Calculated properties

Compound	Symmetry	Functional	Result
Sr2SiB2O7	P-421m	HSE06 hybrid DFT	cell volume V (24 atoms) 266.4 Å³; volume per atom 11.10 Å³
α-cristobalite SiO2	-	DFT-LDA	unit cell volume (12 atoms) 166.1 Å³
SnCdAgCuSe4	I-4	PET-OMat-S (machine-learned potential)	unit cell volume (Z = 2) 432.6 Å³; volume per atom 27.04 Å³
Sr4BaN2O2	C2/m	HSE06 hybrid DFT	volume of the unit cell (18 atoms) 390.7 Å³
Sc3AsSe2	C2/m	BEEF-vdW	cell volume V 250.7 Å³; number of formula units Z 2
Mo2W3	Fmmm	EAM (force field)	unit cell volume 316.9 Å³; number of atoms in the cell 20
InScSr2Te4	P2/m	PET-OMat-S (machine-learned potential)	volume of the unit cell 272.5 Å³; number of atoms in the cell 8
LaCa2SrTe4	P2/m	r2SCAN+rVV10	conventional cell volume (8 atoms) 267.1 Å³; volume per atom 33.39 Å³
Ga2Gd2Ge5	C2/m	PBE+U	unit cell volume 757.1 Å³; number of formula units Z 4; volume per atom 21.03 Å³
Ta2InSe4	P63/mmc	r2SCAN+rVV10	volume of the unit cell (14 atoms) 308.4 Å³
Si	C2/m	GGA-PBEsol	cell volume (16 atoms) 333.3 Å³; volume per atom 20.83 Å³
Pr2CaTe4	P2/m	r2SCAN+rVV10	cell volume 256.8 Å³; number of formula units Z 1; volume per atom 36.68 Å³
GdIn12Al3F24	Fmmm	r2SCAN meta-GGA	unit cell volume 3070 Å³; number of formula units Z 4
Mn2S3	R-3c	r2SCAN meta-GGA	volume of the conventional unit cell (hexagonal axes, 30 atoms) 540.9 Å³; volume per atom 18.03 Å³
Mo6Sc2CuBiO24	P21	r2SCAN meta-GGA	unit-cell volume (68 atoms) 1124 Å³
Mn3Fe3Sn2	P4mm	GGA-PBE	unit cell volume 115.0 Å³; number of formula units Z 1